BaCuScS3 [Cmcm], at 300 K / r2SCAN meta-GGA / frequency below which heat is carried (50%) 60 cm-1 / frequency below which heat is carried (90%) 180 cm-1
OsSe2 [Pa-3] / r2SCAN meta-GGA / field gradient Vzz (Se) 23.5 ×10²¹ V/m² / field gradient's asymmetry (Se) 0.00
SnPt3S8 [#10], 2D sheet, 1L nanosheet / HLE17 / surface electron affinity 6.08 eV
MgMnN2 [#166], temperature: 300 K / r2SCAN meta-GGA / frequency below which heat is carried in 100 nm grains (50%) 206 cm-1 / frequency below which heat is carried in 100 nm grains (90%) 391 cm-1